| Compound | Space group | measured | Theory | Result |
|---|---|---|---|---|
| K₂UO₄ (potassium uranate) | I4/mmm | - | hybrid DFT (HSE06) | calculated least direct gap 4.09 eV |
| Cu₂Sr₃F₁₂ | Ia3̄d | - | hybrid DFT (HSE06) | calculated least direct gap 4.21 eV |
| RaSnB₂O₆ | R3̄ | - | DFT (r2SCAN) | calculated least direct gap 4.51 eV; calculated band gap with spin-orbit coupling 4.36 eV |
| Mn₇O₈ | Fm3̄m | - | hybrid DFT (HSE06) | calculated least direct gap 2.51 eV; density 5.05 g/cm³; energy above competing phases 70 meV/atom |
| HfCrKS₄ | Pm | - | hybrid DFT (HSE06) | calculated least direct gap 2.24 eV; calculated band gap with spin-orbit coupling 2.20 eV |
| schneiderhöhnite (Fe₄As₅O₁₃) | - | - | hybrid DFT (HSE06) | calculated least direct gap 1.63 eV |
| Rb2La2CeS6 | C2/m | - | hybrid DFT (HSE06) | calculated least direct gap 2.52 eV; calculated band gap with spin-orbit coupling 2.44 eV |
| Cs2Hg3Ge2S8 | P-1 | - | hybrid DFT (HSE06) | calculated least direct gap 2.98 eV; calculated band gap with spin-orbit coupling 2.98 eV; calculated least direct gap with spin-orbit coupling 2.98 eV |
| MgTiIr2 | Fm-3m | - | hybrid DFT (HSE06) | calculated least direct gap 0.54 eV; calculated band gap with spin-orbit coupling 0.16 eV; calculated least direct gap with spin-orbit coupling 0.16 eV |
| PtSe₂ (platinum diselenide) | P6₃/m | PtSe2 (P-3m1): density 9.53 g/cm³ | hybrid DFT (HSE06) | calculated least direct gap 0.69 eV; density 8.99 g/cm³; energy above competing phases 80 meV/atom |
| MnAgKI₄ | I4̄ | - | hybrid DFT (HSE06) | calculated least direct gap 3.67 eV; calculated band gap with spin-orbit coupling 3.44 eV |
| Ga₂Pb₂Ca₃SiO₁₂ | I4₁/acd | - | hybrid DFT (HSE06) | calculated least direct gap 3.34 eV; density 5.84 g/cm³; energy above competing phases -24 meV/atom |
| Na4BrCl3 | Pm-3m | - | hybrid DFT (HSE06) | calculated least direct gap 6.19 eV; calculated band gap with spin-orbit coupling 6.10 eV |
| GaAuSe₂ | P4₂/m | - | GW (G0W0 from r²SCAN) | calculated least direct gap 3.94 eV; quasiparticle weight at valence top 0.78; quasiparticle weight at conduction bottom 0.80; calculated band gap with spin-orbit coupling 3.25 eV; calculated least direct gap with spin-orbit coupling 3.79 eV |
| CrCaSi₂O₆ | C2/c | - | hybrid DFT (HSE06) | calculated least direct gap 3.09 eV |
| Cs2AgF4 | Cmce | - | hybrid DFT (HSE06) | calculated least direct gap 3.35 eV |
| C₁₀H₆CdN₁₀O₆ | C2/c | - | hybrid DFT (HSE06) | calculated least direct gap 2.91 eV; calculated band gap with spin-orbit coupling 2.91 eV |
| Ba₃GaB₃O₉ | R3̄ | - | hybrid DFT (HSE06) | calculated least direct gap 6.03 eV; calculated band gap with spin-orbit coupling 5.88 eV |
| K2V8O21 | C2/m | - | hybrid DFT (HSE06) | calculated least direct gap 2.68 eV; calculated band gap with spin-orbit coupling 2.38 eV |
| MnAgF₄ | I4₁md | - | hybrid DFT (HSE06) | calculated least direct gap 2.77 eV |
| RbBaRhH6 | F-43m | - | hybrid DFT (HSE06) | calculated least direct gap 4.24 eV; calculated band gap with spin-orbit coupling 4.23 eV; calculated least direct gap with spin-orbit coupling 4.24 eV |
| BeSnN2 | Pna21 | - | GW (G0W0 from r²SCAN) | calculated least direct gap 2.80 eV; quasiparticle weight at valence top 0.77; quasiparticle weight at conduction bottom 0.80; calculated band gap with spin-orbit coupling 2.80 eV; calculated least direct gap with spin-orbit coupling 2.80 eV |
| Pa₂PbSe₆ | P3̄1m | - | hybrid DFT (HSE06) | calculated least direct gap 1.46 eV; calculated band gap with spin-orbit coupling 1.04 eV; calculated least direct gap with spin-orbit coupling 1.25 eV |
| Al₂Mg₂EuN₄ | Cm | - | hybrid DFT (HSE06) | calculated least direct gap 1.95 eV |